Compound  Space group  Theory  Result
monoclinic niobium dioxyfluoride  Cm  r²SCAN  total magnetic moment 0.00 μB per formula unit
tetragonal Al2SbAs  I-42d  r2SCAN+rVV10  magnetic moment per formula unit 0.00 μB